Computed values

Crystal & Symmetry & Method & Occupation n_5d per W atom & Barycentre of the filled part of the W 5d band referenced to the valence band edge Ev [eV] & Occupation n_5s per Sb atom & Barycentre of the filled part of the Sb 5s band referenced to the valence band edge Ev [eV] & Occupation n_5p per Sb atom & Barycentre of the filled part of the Sb 5p band referenced to the valence band edge Ev [eV] \\
\hline
rhombohedral WSb3(PO4)6 & R3 & r²SCAN+U & 3.0 & -7.45 & 1.3 & -7.81 & 1.2 & -7.67 \\